Simulation summary

Formula, Symmetry, Functional, Result
CuAu-ordered InGaP2, "P-4m2, #115", MACE-MPA-0 (machine-learned potential), unit cell volume (4 atoms) 95.10 Å³
KNa2AsO4, "I-42m, #121", DFT (r2SCAN), unit cell volume 237.8 Å³; number of formula units Z 2
Zr4Ta2Si5 (zirconium tantalum silicide), "C2/m, #12", hybrid DFT (HSE06), unit cell volume (22 atoms) 430.0 Å³
Mn-Fe-Co compound MnFe4Co5, "P4/m, #83", DFT (r2SCAN), volume of the conventional unit cell (10 atoms) 115.0 Å³; volume per atom 11.50 Å³
Fe-Co-Ni compound Fe2CoNi, "P4/mmm, #123", EAM (force field), conventional cell volume (Z = 1) 45.45 Å³
Pt-Cu compound Pt4Cu, "I4/mmm, #139", r2SCAN+SOC, cell volume (10 atoms) 145.7 Å³
YCo4B, P6/mmm, DFT (PBE), cell volume 148.2 Å³; number of formula units Z 2
Na4MoSe5, P1, DFT (r2SCAN), unit cell volume (Z = 7) 1833 Å³
Re-Pt-Zn compound RePt6Zn, "P4/mmm, #123", SevenNet-0 (machine-learned potential), unit cell volume (8 atoms) 122.2 Å³
HfBe12, I4/mmm, DFT (r2SCAN), cell volume 232.2 Å³; number of formula units Z 2
L12 Al3Y, -, WC, unit-cell volume (4 atoms) 75.58 Å³; volume per atom 18.89 Å³
Zr12Cu3Ni, I4/mmm, MACE-MPA-0 (machine-learned potential), unit cell volume 647.3 Å³; number of atoms in the cell 32; volume per atom 20.23 Å³
LuB2C2, "P4/mbm, #127", PET-MAD-S 1.6 (machine-learned potential), volume of the unit cell (Z = 2) 97.73 Å³
K2AgBr7 (potassium silver bromide), "I4/mmm, #139", LAK, volume of the conventional unit cell (Z = 2) 729.7 Å³
InAl5N5As, "Cm, #8", DFT (r2SCAN), volume of the conventional unit cell 305.7 Å³; number of atoms in the cell 24
Ta2VC2 (tantalum vanadium carbide), "R-3m, #166", DFT (r2SCAN), "unit cell volume (hexagonal axes, Z = 3) 178.2 Å³; volume per atom 11.88 Å³"
luberoite (Pt5Se4), -, "PET-OMat (a learned potential that was trained on PBE), at its own relaxed structure and not DFT's", volume of the conventional unit cell 344.7 Å³; number of atoms in the cell 18; volume per atom 19.15 Å³
PtCuPS2, Cmc21, PET-OMAD-S (machine-learned potential), cell volume (20 atoms) 324.8 Å³; volume per atom 16.24 Å³
Ca-Ag-Ga compound CaAgGa, "C2/m, #12", DFT (r2SCAN), cell volume V 264.2 Å³; number of atoms in the cell 12
Gd6Cu7Zn16, I-42m, PBE+U, unit cell volume 1003 Å³; number of atoms in the cell 58
GeSiO4, "I4_1md, #109", DFT (PBEsol), cell volume 212.3 Å³; number of atoms in the cell 24
Tl2Cd2CuO6, I4/mmm, DFT (PBE), unit cell volume 310.0 Å³; number of atoms in the cell 22; volume per atom 14.09 Å³
Zn6As3BrCl2, "P31m, #157", PBE+D3(BJ), volume of the conventional unit cell (12 atoms) 290.7 Å³
MgHgAl4O8 (magnesium mercury aluminum oxide), "F-43m, #216", DFT (PBEsol), unit cell volume 573.2 Å³; number of atoms in the cell 56; volume per atom 10.24 Å³
CaScSb (calcium scandium antimonide), "P4/nmm, #129", r2SCAN+SOC, unit cell volume 163.0 Å³; number of formula units Z 2
Ir-Co-Ni compound IrCo4Ni2, "R3m, #160", MACE-MPA-0 (machine-learned potential), "unit cell volume (hexagonal axes, Z = 3) 246.7 Å³; volume per atom 11.75 Å³"
CuNbO3 (copper niobium oxide), "C2/m, #12", r2SCANh, unit-cell volume (Z = 8) 547.6 Å³; volume per atom 13.69 Å³
LuTeCl, "P6_3mc, #186", DFT (PBE), unit cell volume (Z = 2) 212.0 Å³; volume per atom 35.34 Å³
Sn, "P6_3/mmc, #194", GFN1-xTB (tight binding), unit cell volume (8 atoms) 275.8 Å³; volume per atom 34.48 Å³
Sr2CaPdAl3Ge2, "Amm2, #38", DFT (LDA), volume of the unit cell 378.0 Å³; number of formula units Z 2; volume per atom 21.00 Å³
SnSiO4, "Pmmm, #47", HISS, unit-cell volume 117.6 Å³; number of formula units Z 2
Cu2ZnSnSeS3, "Cm, #8", MACE-MPA-0 (machine-learned potential), volume of the conventional unit cell 339.8 Å³; number of formula units Z 2